Computed values

Sm2Ti2O5S2 (space group I4/mmm) | r²SCAN | mean longitudinal optical phonon energy 66 meV
rhombohedral NdZnPO (space group R-3m, #166) | r²SCAN | mean longitudinal optical phonon energy 48 meV